Computed values

## NbRu(111) deposited on Pr2O2S(01-11)
r2SCAN+rVV10 results
shortest interfacial contact distance: 2.04 angstrom
potential step due to the interface dipole: 1.41 eV

## Y3Al5O12(110) deposited on LaYO3(100)
r2SCAN+rVV10 results
shortest interfacial contact distance: 1.75 angstrom

## TiRu(100) deposited on SiSe2(010)
r2SCAN+rVV10 results
shortest interfacial contact distance: 2.61 angstrom
potential step due to the interface dipole: -0.22 eV

## DyH2(111) deposited on SnF3(111)
r2SCAN+rVV10 results
shortest interfacial contact distance: 2.09 angstrom
potential step due to the interface dipole: -1.95 eV

## P21/m Ta2Se3(10-1) on Cmcm InVO4(001)
r2SCAN+rVV10 results
shortest interfacial contact distance: 1.97 angstrom
potential step due to the interface dipole: -0.53 eV

## AlSb(100) deposited on InAs(100), lattice match 3
r2SCAN+rVV10 results
shortest interfacial contact distance: 2.48 angstrom

## ZrNi3(10-10) deposited on GeS(100)
r2SCAN+rVV10 results
shortest interfacial contact distance: 2.27 angstrom
potential step due to the interface dipole: -0.26 eV

## Fd-3m YIr2(110) on R-3m RbTmO2(10-14)
r2SCAN+rVV10 results
shortest interfacial contact distance: 2.07 angstrom
potential step due to the interface dipole: 3.18 eV